[r2SCAN] Ru2PaGd (P4/mmm): mean Bader charge on gadolinium atoms = 1.35 e, mean Bader charge on protactinium atoms = 1.23 e, mean Bader charge on ruthenium atoms = -1.29 e
[PBEsol+DMFT] Cr3Si-type AlMo3: largest screened d-shell local moment in the paramagnetic phase = 0.066 μB, largest equal-time local magnetic moment of any d shell = 1.755 μB, quasiparticle mass enhancement 1/Z = 1.103
[r2SCAN with HSE06 band edges] BP (110)/CoSi2 interface (remark: this method failed a lab check: a barrier's change between two contacts on one III–V crystal; this method failed a lab check: a barrier's change between two nitrides or other such compounds on Si or Ge): Schottky barrier height for electrons = 1.20 eV, Schottky barrier height for holes = 0.75 eV
[PBEsol] SnRuMn2 (I-4m2): resistivity ρ at 300 K = 39.0 μΩ·cm
[r2SCAN] Sc6Sb3TeSe2 (C2/m): optical absorption per unit volume of a small spherical particle in water between 400 and 700 nm = 14 μm²/μm³, optical absorption per unit volume of a small spherical particle in water between 700 and 1350 nm = 11 μm²/μm³
[r2SCAN+rVV10] Pd (110)/Pd3B (001) junction, coincidence cell 2: W_sep = 3.33 J/m², shortest interatomic distance across the interface = 2.03 angstrom, ΔΦ (Pd relative to Pd3B) = -0.0555 eV
[r2SCAN+rVV10] TbHg (110)/YNbO4 (010) junction: shortest interatomic distance across the interface = 2.16 angstrom, interface dipole barrier = -0.0181 eV
[r2SCAN] GaAu2Mg3 (P4/mmm): hyperbolic bandwidth = 0.00 eV, interband ε2 averaged over 800–2500 nm = 47